Computed values

| compound | space group | case | method | remark | result |
|---|---|---|---|---|---|
| orthorhombic Ti$_3$AgC | Cmcm, No. 63 | - | r2SCAN | - | spectral extent of optical hyperbolicity 0.00 eV; average imaginary part of the interband relative permittivity (800–2500 nm) 36 |
| cubic HfNiPdSn | F$\bar{4}$3m, No. 216 | - | r2SCAN | - | mean atomic volume 16.5 Å³ per atom |
| Hf3ZrO8 | I-42m | Nb on Hf's site, site 2a at 0 0 0 | r2SCAN with HSE06 band edges | - | no. of unpaired e⁻ (charge +1) 0.00; no. of unpaired e⁻ (charge 0) 1; no. of unpaired e⁻ (charge -1) 2 |
| Pnma titanium monoboride (101)/Pa$\bar{3}$ SrN$_2$O$_6$(100) interface | - | - | r2SCAN+rVV10 with HSE06 band edges | this method failed a lab check: a barrier's change between two metals on one substrate | barrier height Φ$_{Bn}$ 0.664 eV; barrier height Φ$_{Bp}$ 5.12 eV |
| I4/mcm rubidium azide (100) on a P$\bar{3}$m1 CaMg$_2$As$_2$(0001) substrate | - | - | r2SCAN+rVV10 with HSE06 band edges | - | band offset VBM(RbN$_3$) − VBM(CaMg$_2$As$_2$) -3.23 eV; band offset CBM(RbN$_3$) − CBM(CaMg$_2$As$_2$) 0.491 eV |
| monoclinic TlBiP$_2$S$_6$ | P2$_1$, No. 4 | - | r2SCAN | signs depend on the cell's orientation | electronic contribution to the Pockels coefficient r$_{22}$ 5.40 pm/V; electronic contribution to the Pockels coefficient r$_{61}$ 0.79 pm/V; electronic contribution to the Pockels coefficient r$_{12}$ 0.82 pm/V; electronic contribution to the Pockels coefficient r$_{52}$ -0.40 pm/V; electronic contribution to the Pockels coefficient r$_{41}$ -0.40 pm/V; electronic contribution to the Pockels coefficient r$_{63}$ -0.38 pm/V |
| Ac2SnAt2 | R-3m | - | r2SCAN+rVV10 shifted to the HSE06 gap | - | zero-frequency electronic refractive index 3.29; high-frequency dielectric constant 10.9; optical constant n at 589 nm 2.96; birefringence in the long-wavelength limit 0.661; optical anisotropy Δn (589 nm) 0.535; energy at which direct absorption first reaches 1 per micrometre 0.83 eV |
| Y3Fe2Zn | P4/mmm | - | PBEsol+DMFT | - | largest paramagnetic-state d-shell local moment at long times 1.913 μB; largest instantaneous d-shell magnetic moment 2.388 μB; quasiparticle mass enhancement factor m*/m$_b$ 3.940 |